Calculated properties

1. InPt2Zr2 (No. 136): DFT (r2SCAN) energy above the lowest-energy combination of other phases -21 meV/atom